First-principles data

YRu₆As₄ in P6̄m2
functional: DFT-PBEsol
remark: doubtful: the average over energy may be far from the value at the Fermi level itself, and can even change the other way
density of states within about 0.4 eV of the Fermi level: 0.548 states/eV per atom

YGaGe₂ in P4/mmm
functional: TM
density of states within about 0.4 eV of the Fermi level: 0.385 states/eV per atom

Ta₆HfRu in Cmmm
functional: DFT-PBEsol
density of states within about 0.4 eV of the Fermi level: 0.996 states/eV per atom
energy relative to the I4/mmm order: -18.49 meV/atom

Co₂AlGe₂ in P3̄m1, neutral N at an interstitial site, 30-atom cell
functional: DFT (LDA)
remark: doubtful: the average over energy may be far from the value at the Fermi level itself, and can even change the other way
density of states within about 0.4 eV of the Fermi level: 0.375 states/eV per atom

Sc₂MoCr in P4mm
functional: hybrid DFT (HSE06)
density of states within about 0.4 eV of the Fermi level: 0.582 states/eV per atom

MgHfZrIn in P2/m
functional: hybrid DFT (HSE06)
density of states within about 0.4 eV of the Fermi level: 0.640 states/eV per atom
highest zone-centre vibration of the computed cell: 269.4 cm⁻¹

HfSnPt₂S₈ in P2/m, +2% biaxial strain in the (001) plane
functional: TM
density of states within about 0.4 eV of the Fermi level: 0.200 states/eV per atom

Sc₂Pd₂Ag in P4/mbm, Ni substituting for Pd, 1 in 12
functional: DFT (r2SCAN)
density of states within about 0.4 eV of the Fermi level: 0.649 states/eV per atom

Sn₄S₆TeSe in Pm
functional: vdW-DF2
density of states within about 0.4 eV of the Fermi level: 0.295 states/eV per atom

NiAg₈In₅ in Amm2, at 5 GPa
functional: DFT (LDA)
density of states within about 0.4 eV of the Fermi level: 0.329 states/eV per atom

AuInO₂ in R3̄m
functional: DFT (r2SCAN)
density of states within about 0.4 eV of the Fermi level: 0.110 states/eV per atom

W₄AlSe₈ in F4̄3m
functional: hybrid DFT (HSE06)
remark: doubtful: this method may have relaxed the cell to another structure than the given one
density of states within about 0.4 eV of the Fermi level: 0.276 states/eV per atom

Nb₂SSeTe₂ in P3m1, P3m1 order with 27% unlike pairs
functional: rev-vdW-DF2
density of states within about 0.4 eV of the Fermi level: 0.833 states/eV per atom
energy relative to the P3m1 order with 8% unlike pairs: 8.871 meV/atom

TaNb₂WS₈ in R3m, neutral S-site vacancy (site 6 of 8), 36-atom cell
functional: vdW-DF-cx
density of states within about 0.4 eV of the Fermi level: 0.496 states/eV per atom

B2 TiCo in Pm-3m
functional: DFT-PBEsol
density of states within about 0.4 eV of the Fermi level: 1.138 states/eV per atom
spin polarisation near the Fermi level: 12.67 %
largest spin moment on one atom: 0.786 μB

Fe₂Co₃ in P3m1, Al substituting for Fe (site 1 of 4), 6.25% Al
functional: DFT-PBEsol
remark: doubtful
density of states within about 0.4 eV of the Fermi level: 1.311 states/eV per atom
spin polarisation near the Fermi level: -8.90 %
net spin moment of the cell: 43.16 μB
largest spin moment on one atom: 2.128 μB

Sr₆TaO₈ in Fm3̄m, -1% biaxial strain in the (001) plane
functional: DFT-PBEsol
density of states within about 0.4 eV of the Fermi level: 0.308 states/eV per atom
energy relative to the unstrained cell: 2.016 meV/atom
mean in-plane stress, positive in tension: -1.726 GPa

Hf₃Ta₂NbC₆ in Pmm2, N substituting for C (site 2 of 6), 8.33% N
functional: DFT-PBEsol
density of states within about 0.4 eV of the Fermi level: 0.239 states/eV per atom

Co₄GaAl₃ in Pmmm, neutral Al-site vacancy (site 1 of 2), 32-atom cell
functional: hybrid DFT (HSE06)
density of states within about 0.4 eV of the Fermi level: 0.158 states/eV per atom

A15 V₃Au in Pm3̄n
functional: hybrid DFT (HSE06)
density of states within about 0.4 eV of the Fermi level: 0.820 states/eV per atom

Ag₃Y₆Al₂In in Immm
functional: HSE12s
density of states within about 0.4 eV of the Fermi level: 0.520 states/eV per atom

Rh₃Bi₂Se₂ in C2/m, P substituting for Se, 25% P
functional: r2SCAN+SOC
density of states within about 0.4 eV of the Fermi level: 0.501 states/eV per atom

TaPd2 in Immm, Ag substituting for Ta, 1 in 9
functional: r2SCAN+SOC
density of states within about 0.4 eV of the Fermi level: 0.547 states/eV per atom

Ca₂ZnGa₆ in C2/m
functional: DFT-PBEsol
density of states within about 0.4 eV of the Fermi level: 0.333 states/eV per atom